Crystal, Space group, Method, Remark, Result
tetragonal PbTiO3, P4mm, PET-OMat-S+D3(BJ) (machine-learned potential), doubtful: it relaxed to a cell whose proportions differ from the given one's by over 8%, unit cell volume (5 atoms) 64.47 Å³
Ga2In2PAs3, No. 25, DFT (r2SCAN), -, unit cell volume 198.7 Å³; number of formula units Z 1